Calculated properties

TiFeC in P-62m, hexagonal was studied in DFT (r2SCAN), where its unit cell volume equals 86.22 Å³, its number of atoms in the cell equals 9 and its volume per atom equals 9.580 Å³.

LuNbO4 in P-4m2, tetragonal was studied in DFT (r2SCAN), where its unit-cell volume (6 atoms) equals 67.11 Å³.

Within DFT (r2SCAN), Ca2ScO3Cl in P4/nmm, tetragonal is found to have a volume of the conventional unit cell (Z = 2) of 215.0 Å³.

Within DFT (PBEsol), InGa6As7 in R3m, rhombohedral is found to have a cell volume (hexagonal axes, Z = 3) of 985.2 Å³ and a volume per atom of 23.46 Å³.

TiReC2 in P63/mmc, hexagonal was studied in DFT (r2SCAN), where its conventional cell volume equals 79.52 Å³ and its number of atoms in the cell equals 8.

CrB-type NbB was studied in r2SCAN+SOC, where its conventional cell volume (8 atoms) equals 91.35 Å³.

Al4NP2Sb in Pm, monoclinic was studied in PET-MAD-S 1.6 (machine-learned potential), where its volume of the unit cell (8 atoms) equals 154.6 Å³ and its volume per atom equals 19.32 Å³.

Ba2NF in R-3m was studied in DFT (r2SCAN), where its unit cell volume (hexagonal axes) equals 275.3 Å³ and its number of atoms in the cell equals 12.